Compound & Functional & Remark & Result \\
\hline
rhombohedral MnTiO$_{3}$(0001) deposited on rhombohedral GeSb$_{2}$Te$_{4}$(0001) & r2SCAN+rVV10 with HSE06 band edges & - & E$_{v}$(MnTiO$_{3}$) - E$_{v}$(GeSb$_{2}$Te$_{4}$) -0.828 eV; E$_{c}$(MnTiO$_{3}$) - E$_{c}$(GeSb$_{2}$Te$_{4}$) 2.30 eV \\
orthorhombic MoO$_{3}$(100) deposited on tetragonal AlGaAs$_{2}$(100) [zincblende (110)] & r2SCAN+rVV10 with HSE06 band edges & - & E$_{v}$(MoO$_{3}$) - E$_{v}$(AlGaAs$_{2}$) -2.96 eV; E$_{c}$(MoO$_{3}$) - E$_{c}$(AlGaAs$_{2}$) -1.51 eV \\
Fm-3m SrS(100) on F-43m InAs(100) & r2SCAN+rVV10 with HSE06 band edges & - & E$_{v}$(SrS) - E$_{v}$(InAs) -1.84 eV; E$_{c}$(SrS) - E$_{c}$(InAs) 1.29 eV \\
cubic CdO(100) grown on cubic K₂PtCl₆(100) & r2SCAN+rVV10 with HSE06 band edges & - & E$_{v}$(CdO) - E$_{v}$(K$_{2}$PtCl$_{6}$) 0.779 eV; E$_{c}$(CdO) - E$_{c}$(K$_{2}$PtCl$_{6}$) -1.27 eV \\
cubic GaN(100) deposited on stannite Cu$_{2}$CdGeTe$_{4}$(001) & r2SCAN+rVV10 with HSE06 band edges & - & E$_{v}$(GaN) - E$_{v}$(Cu$_{2}$CdGeTe$_{4}$) -2.43 eV; E$_{c}$(GaN) - E$_{c}$(Cu$_{2}$CdGeTe$_{4}$) 0.0506 eV \\
R-3m RbTbS2(10-14) on Fm-3m Mg2Si(110), fit 2 & r2SCAN+rVV10 with HSE06 band edges & 4f levels left out & E$_{v}$(RbTbS$_{2}$) - E$_{v}$(Mg$_{2}$Si) -2.50 eV; E$_{c}$(RbTbS$_{2}$) - E$_{c}$(Mg$_{2}$Si) 0.0897 eV \\
orthorhombic LaAsTe(100) deposited on tetragonal CuGaSe$_{2}$(110) & r2SCAN+rVV10 with HSE06 band edges & - & E$_{v}$(LaAsTe) - E$_{v}$(CuGaSe$_{2}$) 0.96 eV; E$_{c}$(LaAsTe) - E$_{c}$(CuGaSe$_{2}$) 0.05 eV \\
tetragonal SnO$_{2}$(100) deposited on monoclinic Na$_{5}$NpO$_{6}$(010) & r2SCAN+rVV10 with HSE06 band edges & - & E$_{v}$(SnO$_{2}$) - E$_{v}$(Na$_{5}$NpO$_{6}$) 0.326 eV; E$_{c}$(SnO$_{2}$) - E$_{c}$(Na$_{5}$NpO$_{6}$) 0.238 eV \\
monoclinic Sc$_{2}$Si$_{2}$O$_{7}$(010) deposited on orthorhombic SnS(100) & r2SCAN+rVV10 with HSE06 band edges & - & E$_{v}$(Sc$_{2}$Si$_{2}$O$_{7}$) - E$_{v}$(SnS) -2.89 eV; E$_{c}$(Sc$_{2}$Si$_{2}$O$_{7}$) - E$_{c}$(SnS) 2.27 eV \\
C2/m BaBiO3(111) on Cmcm NaAlF4(010) & r2SCAN+rVV10 with HSE06 band edges & - & E$_{v}$(BaBiO$_{3}$) - E$_{v}$(NaAlF$_{4}$) 5.26 eV; E$_{c}$(BaBiO$_{3}$) - E$_{c}$(NaAlF$_{4}$) -3.45 eV \\
hexagonal MoS$_{2}$(0001) deposited on cubic CaTe(100) & r2SCAN+rVV10 with HSE06 band edges & - & E$_{v}$(MoS$_{2}$) - E$_{v}$(CaTe) -0.826 eV; E$_{c}$(MoS$_{2}$) - E$_{c}$(CaTe) -1.40 eV \\
hexagonal WS$_{2}$(0001) deposited on hexagonal AlN(0001)A & r2SCAN+rVV10 with HSE06 band edges & - & E$_{v}$(WS$_{2}$) - E$_{v}$(AlN) 0.755 eV; E$_{c}$(WS$_{2}$) - E$_{c}$(AlN) -3.39 eV \\
rhombohedral BaSiF$_{6}$(10-10) deposited on rhombohedral Al$_{2}$O$_{3}$(01-12), fit 2 & r2SCAN+rVV10 with HSE06 band edges & - & E$_{v}$(BaSiF$_{6}$) - E$_{v}$(Al$_{2}$O$_{3}$) -2.90 eV; E$_{c}$(BaSiF$_{6}$) - E$_{c}$(Al$_{2}$O$_{3}$) -0.785 eV \\
rhombohedral B(01-12) deposited on scheelite-type HfGeO$_{4}$(001) & r2SCAN+rVV10 with HSE06 band edges & - & E$_{v}$(B) - E$_{v}$(HfGeO$_{4}$) 4.57 eV; E$_{c}$(B) - E$_{c}$(HfGeO$_{4}$) 0.38 eV \\
orthorhombic YF$_{3}$(010) deposited on cubic SrN$_{2}$O$_{6}$(110) & r2SCAN+rVV10 with HSE06 band edges & - & E$_{v}$(YF$_{3}$) - E$_{v}$(SrN$_{2}$O$_{6}$) -1.56 eV; E$_{c}$(YF$_{3}$) - E$_{c}$(SrN$_{2}$O$_{6}$) 2.97 eV \\
cubic RbGeI$_{3}$(110) deposited on cubic BAs(110) & r2SCAN+rVV10 with HSE06 band edges & - & E$_{v}$(RbGeI$_{3}$) - E$_{v}$(BAs) 0.490 eV; E$_{c}$(RbGeI$_{3}$) - E$_{c}$(BAs) -0.906 eV \\
R-3m KLaTe2(11-20) on Fd-3m Si(100) & r2SCAN+rVV10 with HSE06 band edges & - & E$_{v}$(KLaTe$_{2}$) - E$_{v}$(Si) -1.19 eV; E$_{c}$(KLaTe$_{2}$) - E$_{c}$(Si) -0.347 eV \\
tetragonal BaTe$_{2}$(100) deposited on stannite Cu$_{2}$CdSnTe$_{4}$(101) & r2SCAN+rVV10 with HSE06 band edges & - & E$_{v}$(BaTe$_{2}$) - E$_{v}$(Cu$_{2}$CdSnTe$_{4}$) -0.17 eV; E$_{c}$(BaTe$_{2}$) - E$_{c}$(Cu$_{2}$CdSnTe$_{4}$) 0.40 eV \\
P63mc GaN(10-10) on P63mc BeO(0001)A & r2SCAN+rVV10 with HSE06 band edges & - & E$_{v}$(GaN) - E$_{v}$(BeO) 1.93 eV; E$_{c}$(GaN) - E$_{c}$(BeO) -4.47 eV \\
tetragonal GeO$_{2}$(100) deposited on orthorhombic BaGeO$_{3}$(001) & r2SCAN+rVV10 with HSE06 band edges & - & E$_{v}$(GeO$_{2}$) - E$_{v}$(BaGeO$_{3}$) 0.70 eV; E$_{c}$(GeO$_{2}$) - E$_{c}$(BaGeO$_{3}$) -1.05 eV \\
P4/nmm BiOI(001) on Pm-3m BaSnO3(100) & r2SCAN+rVV10 with HSE06 band edges & - & E$_{v}$(BiOI) - E$_{v}$(BaSnO$_{3}$) -0.812 eV; E$_{c}$(BiOI) - E$_{c}$(BaSnO$_{3}$) -1.39 eV \\
P63/mmc MoS2(0001) on Amm2 BaTiO3(100) & r2SCAN+rVV10 with HSE06 band edges & - & E$_{v}$(MoS$_{2}$) - E$_{v}$(BaTiO$_{3}$) 1.45 eV; E$_{c}$(MoS$_{2}$) - E$_{c}$(BaTiO$_{3}$) -0.617 eV \\
PuBr3-type DyCl$_{3}$(010) deposited on tetragonal Bi$_{2}$O$_{2}$Se(103) & r2SCAN+rVV10 with HSE06 band edges & 4f levels left out & E$_{v}$(DyCl$_{3}$) - E$_{v}$(Bi$_{2}$O$_{2}$Se) -2.99 eV; E$_{c}$(DyCl$_{3}$) - E$_{c}$(Bi$_{2}$O$_{2}$Se) 0.851 eV \\
scheelite-type ZrGeO$_{4}$(001) deposited on cubic SrN$_{2}$O$_{6}$(100) & r2SCAN+rVV10 with HSE06 band edges & - & E$_{v}$(ZrGeO$_{4}$) - E$_{v}$(SrN$_{2}$O$_{6}$) 0.39 eV; E$_{c}$(ZrGeO$_{4}$) - E$_{c}$(SrN$_{2}$O$_{6}$) 0.43 eV \\
P63mc ZnO(11-20) on Pa-3 FeS2(100) & r2SCAN+rVV10 with HSE06 band edges & - & E$_{v}$(ZnO) - E$_{v}$(FeS$_{2}$) -0.87 eV; E$_{c}$(ZnO) - E$_{c}$(FeS$_{2}$) -0.58 eV \\
I-42d ZnSnAs2(100) on I-42d MgSiAs2(001) & r2SCAN+rVV10 & not checked against measurements & E$_{v}$(ZnSnAs$_{2}$) - E$_{v}$(MgSiAs$_{2}$) 0.45 eV; E$_{c}$(ZnSnAs$_{2}$) - E$_{c}$(MgSiAs$_{2}$) -0.72 eV \\
tetragonal CdZnTe$_{2}$(112) [zincblende (110)] deposited on rhombohedral KSmS$_{2}$(10-14) & r2SCAN+rVV10 with HSE06 band edges & 4f levels left out & E$_{v}$(CdZnTe$_{2}$) - E$_{v}$(KSmS$_{2}$) 1.03 eV; E$_{c}$(CdZnTe$_{2}$) - E$_{c}$(KSmS$_{2}$) -0.53 eV \\
Cmce LaOS(111) on I-42d CuInTe2(001) & r2SCAN+rVV10 with HSE06 band edges & - & E$_{v}$(LaOS) - E$_{v}$(CuInTe$_{2}$) 0.22 eV; E$_{c}$(LaOS) - E$_{c}$(CuInTe$_{2}$) 1.90 eV \\
β-Mg$_{2}$Si(110) deposited on cubic RbI(110) & r2SCAN+rVV10 with HSE06 band edges & - & E$_{v}$(Mg$_{2}$Si) - E$_{v}$(RbI) 3.44 eV; E$_{c}$(Mg$_{2}$Si) - E$_{c}$(RbI) -0.630 eV \\
tetragonal ZnGeAs$_{2}$(100) deposited on tetragonal InGaAs$_{2}$(001) [zincblende (100)], fit 3 & r2SCAN+rVV10 & not checked against measurements & E$_{v}$(ZnGeAs$_{2}$) - E$_{v}$(InGaAs$_{2}$) 0.09 eV; E$_{c}$(ZnGeAs$_{2}$) - E$_{c}$(InGaAs$_{2}$) 0.45 eV \\
cubic CdS(110) deposited on tetragonal CuGaTe$_{2}$(110) & r2SCAN+rVV10 with dielectric-dependent hybrid r2SCAN band edges & - & E$_{v}$(CdS) - E$_{v}$(CuGaTe$_{2}$) -1.96 eV \\
anti-PbCl2-type Cs$_{2}$S(100) deposited on cubic Mg$_{2}$Sn(110) & r2SCAN+rVV10 with HSE06 band edges & - & E$_{v}$(Cs$_{2}$S) - E$_{v}$(Mg$_{2}$Sn) -0.12 eV; E$_{c}$(Cs$_{2}$S) - E$_{c}$(Mg$_{2}$Sn) 3.05 eV \\